Computed values

compound & space group & functional & result \\
\hline
Ag2 As4 Mg2 Sr3 & P3̄m1, #164 & DFT-HSE06 & cell volume (Z = 1) 276.5 Å³ \\
Hf2 O8 Sn1 Zr1 & I4̄2m, #121 & PET-MAD-S 1.6 (machine-learned potential) & volume of the conventional unit cell 271.0 Å³; number of atoms in the cell 24; volume per atom 11.29 Å³ \\
F2 Se1 Zr1 & P1̄, #2 & r2SCAN+rVV10 & unit-cell volume (48 atoms) 830.4 Å³ \\
LaIrGe2Si & I4mm & MACE-MPA-0 (machine-learned potential) & cell volume (10 atoms) 194.6 Å³ \\
Re1 Ta2 W1 & Fm3̄m, #225 & revTPSS & unit-cell volume (Z = 4) 258.9 Å³ \\
H6 K1 Ru1 Y1 & F4̄3m, #216 & N12 & cell volume V 372.3 Å³; number of formula units Z 4; volume per atom 10.34 Å³ \\
In1 S1 & Fm3̄m, #225 & DFT-r2SCAN & unit cell volume 178.7 Å³; number of formula units Z 4 \\
PtCu5Al2 & R-3m & DFT-r2SCAN & unit cell volume (hexagonal axes) 301.9 Å³; number of formula units Z 3 \\
Cd1 Mg1 S4 Zn2 & I4̄, #82 & r2SCAN+D3(BJ) & volume of the unit cell 341.4 Å³; number of atoms in the cell 16 \\
K2NiF4-type Sr₂SnO₄ & I4/mmm, #139 & DFT-r2SCAN & volume of the unit cell (Z = 2) 208.9 Å³ \\
Mn15Si26 & I-42d & PBE+D3 & cell volume V 1897 Å³; number of atoms in the cell 164 \\
PbSi2Ge3 & Imm2 & SevenNet-0 (machine-learned potential) & conventional cell volume (Z = 2) 307.0 Å³; volume per atom 25.59 Å³ \\
Al5 O12 Tm3 & Pm, #6 & DFT-r2SCAN & volume of the unit cell 193.4 Å³; number of formula units Z 1; volume per atom 9.670 Å³ \\
Mo3 Sn1 Te8 & Pmm2, #25 & DFT (LDA) & unit cell volume (Z = 1) 317.3 Å³ \\
Cl4 Cs2 I2 Sn1 & I4/mmm, #139 & DFT-PBEsol & cell volume V (Z = 2) 628.8 Å³ \\
Nb1 P2 V1 & P3̄m1, #164 & DFT-r2SCAN & unit cell volume 58.74 Å³; number of formula units Z 1 \\